1. Ba2Pd5Ge4 in Cmce: DFT-r2SCAN density of states at the Fermi level 0.37 per eV per atom
2. Imma BaPbO3(121) on R-3 Ba2BiSbO6(11-20): r2SCAN+rVV10 with HSE06 band edges valence band offset (BaPbO3 relative to Ba2BiSbO6) -0.59 eV, conduction band offset (BaPbO3 relative to Ba2BiSbO6) -2.77 eV
3. SrGeTeO6 in P312: DFT-r2SCAN static dielectric constant 9.0
4. Pu3Br3F5 in P-62m: r2SCAN+U Pu 6d partial density of states at the Fermi level per eV per Pu atom 0.028, Pu 5f partial density of states at the Fermi level per eV per Pu atom 3.12, Br 4p partial density of states at the Fermi level per eV per Br atom 0.034, F 2p partial density of states at the Fermi level per eV per F atom 0.024
5. Ni9ZnSn2 in P4/mmm: DFT-r2SCAN C11 263 GPa, C12 148 GPa, C13 153 GPa, C33 252 GPa, C44 115 GPa, C66 110 GPa
6. VNi6Si in P4/mmm: DFT-r2SCAN net magnetic moment μ 0.05 μ_B/atom
7. Cs2SeI4 in I4/mmm, ε_biax = +2.4% in the (001) plane: optB88-vdW softest optical mode frequency at q = 0 (negative if unstable) 11.95 1/cm
8. Zr2Pd3Pt3 in Pmmm: DFT-r2SCAN smallest palladium–palladium separation d_min 2.82 Å, minimum Zr–Pt interatomic distance 2.82 Å, minimum Pd–Pt interatomic distance 2.83 Å
9. FeIr5 in P-62m: DFT-r2SCAN Fe spin moment magnitude (with SOC) 3.18 Bohr magnetons
10. GaAl7As4Sb4 in R3m, neutral As vacancy (site 1 of 4), simulation box of 48 atoms: DFT-HSE06 (remark: doubtful: the run may have ended in a false, metastable or unconverged electronic or spin state) theoretical gap between the highest occupied and lowest unoccupied levels 0.000 eV, total magnetic moment per cell 0.500 Bohr magnetons, max. atomic spin moment ms 0.063 Bohr magnetons
11. Tb2FeSi2 in C2/m: DFT-r2SCAN average Fe spin magnetic moment within the atomic sphere 2.42 Bohr magnetons
12. AgVICl6 in P1: r2SCAN+rVV10 VB effective density of states at 300 K 1.6e+20 cm^-3, energy separation to the next valence band of the same spin 0.22 eV, absolute energy difference between the majority- and minority-spin VBMs 0.22 eV
13. TaAu2Zn in P4/mmm: DFT-r2SCAN ρλ along the worst axis 11.0 ×10⁻¹⁶ Ω m²
14. CuAl0.75Fe0.25S2 in I-42d, random alloy: DFT-r2SCAN theoretical density 3.66 g/cm3, volume in excess of the Vegard's law prediction 0.4 %
15. ZrO2 in Pca2_1, Cu in an interstitial position, in the growth regime where the defect forms most readily: r2SCAN with HSE06 band edges (remark: further charges may be stable) E_f(q = +3, EF = E_VBM) -2.50 eV, E_f(q = +2, EF = E_VBM) -1.69 eV, E_f(q = 0, EF = E_VBM) 4.99 eV, E_f(q = -1, EF = E_VBM) 9.14 eV
16. Fe2Pd3Au in P4/mmm, (110) surface, 3.9 Å film: DFT-r2SCAN surface energy 1.70 J/m²